the Ca-Ir-Ga-Sn compound Ca$_2$Ir$_2$GaSn$_3$ (Cm, No. 8) was studied in r²SCAN, where its electrons per atom (filled shells, Ir 5d) equals 8.3, its band centre from the Fermi level (filled shells, Ir 5d) equals -2.62 eV, its electrons per atom (filled shells, Ga 4s) equals 1.3, its band centre from the Fermi level (filled shells, Ga 4s) equals -6.48 eV, its electrons per atom (filled shells, Ga 4p) equals 2.4 and its band centre from the Fermi level (filled shells, Ga 4p) equals -3.06 eV.
Within r²SCAN, Mg3Ir2Ga (Fd-3m) is found to have an electrons per atom (filled shells, Ir 5d) of 8.5, a band centre from the Fermi level (filled shells, Ir 5d) of -2.44 eV, an electrons per atom (filled shells, Ga 4s) of 1.3, a band centre from the Fermi level (filled shells, Ga 4s) of -7.38 eV, an electrons per atom (filled shells, Ga 4p) of 2.6 and a band centre from the Fermi level (filled shells, Ga 4p) of -4.26 eV.
the magnesium zinc titanium oxide Mg$_{30}$ZnTiO$_{32}$ (P4/mmm, No. 123) was studied in r2SCAN+U, where its electrons per atom (filled shells, Zn 3d) equals 9.9, its band centre from the valence band top (filled shells, Zn 3d) equals -7.95 eV, its electrons per atom (filled shells, Ti 3d) equals 2.6, its band centre from the valence band top (filled shells, Ti 3d) equals -1.81 eV, its electrons per atom (filled shells, O 2p) equals 5.5 and its band centre from the valence band top (filled shells, O 2p) equals -5.81 eV.
Within r²SCAN, RbNaCeF6 (P-31c) is found to have an electrons per atom (filled shells, F 2p) of 5.5 and a band centre from the valence band top (filled shells, F 2p) of -0.81 eV.
Within r²SCAN, the Hf-Ga-Al compound Hf$_3$Ga$_3$Al (Cmcm, No. 63) is found to have an electrons per atom (filled shells, Hf 5d) of 3.0, a band centre from the Fermi level (filled shells, Hf 5d) of -1.85 eV, an electrons per atom (filled shells, Ga 4s) of 1.0, a band centre from the Fermi level (filled shells, Ga 4s) of -7.11 eV, an electrons per atom (filled shells, Ga 4p) of 2.4 and a band centre from the Fermi level (filled shells, Ga 4p) of -3.03 eV.
Within r²SCAN, VFeRhIr (I-4m2) is found to have an electrons per atom (filled shells, V 3d) of 3.8, a band centre from the Fermi level (filled shells, V 3d) of -2.22 eV, an electrons per atom (filled shells, Fe 3d) of 6.5, a band centre from the Fermi level (filled shells, Fe 3d) of -3.38 eV, an electrons per atom (filled shells, Rh 4d) of 8.3 and a band centre from the Fermi level (filled shells, Rh 4d) of -3.08 eV.
the Ba-Sr-Rh-In compound BaSrRhIn (R3m, No. 160) was studied in r2SCAN+rVV10, where its electrons per atom (filled shells, In 5p) equals 2.4 and its band centre from the Fermi level (filled shells, In 5p) equals -2.21 eV.
Within r2SCAN+rVV10, Pb$_6$PoSe$_5$ (C2/m, No. 12) is found to have an electrons per atom (filled shells, Pb 6s) of 1.9, a band centre from the valence band top (filled shells, Pb 6s) of -7.69 eV, an electrons per atom (filled shells, Pb 6p) of 1.6, an electrons per atom (filled shells, Po 6p) of 4.3, a band centre from the valence band top (filled shells, Po 6p) of -2.02 eV and an electrons per atom (filled shells, Se 4p) of 4.6.
the barium nickel phosphide BaNi$_2$P$_4$ (Immm, No. 71) was studied in r²SCAN, where its electrons per atom (filled shells, Ba 5p) equals 6.0, its band centre from the Fermi level (filled shells, Ba 5p) equals -13.41 eV, its electrons per atom (filled shells, Ni 3d) equals 8.9, its band centre from the Fermi level (filled shells, Ni 3d) equals -2.41 eV, its electrons per atom (filled shells, P 3p) equals 3.7 and its band centre from the Fermi level (filled shells, P 3p) equals -4.55 eV.
Within r2SCAN+U, Li3MnV(P2O7)2 (P1) is found to have an electrons per atom (filled shells, Mn 3d) of 5.2, a band centre from the valence band top (filled shells, Mn 3d) of -2.07 eV, an electrons per atom (filled shells, V 3d) of 3.0, a band centre from the valence band top (filled shells, V 3d) of -2.21 eV, an electrons per atom (filled shells, P 3p) of 1.1 and a band centre from the valence band top (filled shells, P 3p) of -6.80 eV.
lanthanum disilicate (P1, No. 1) was studied in r²SCAN, where its electrons per atom (filled shells, La 5d) equals 1.1, its band centre from the valence band top (filled shells, La 5d) equals -2.68 eV, its electrons per atom (filled shells, La 4f) equals 0.2, its band centre from the valence band top (filled shells, La 4f) equals -1.69 eV, its electrons per atom (filled shells, Si 3p) equals 0.9 and its band centre from the valence band top (filled shells, Si 3p) equals -3.84 eV.
BaCa2Ag2In2 (R-3m) was studied in r²SCAN, where its electrons per atom (filled shells, In 5p) equals 3.3 and its band centre from the Fermi level (filled shells, In 5p) equals -1.17 eV.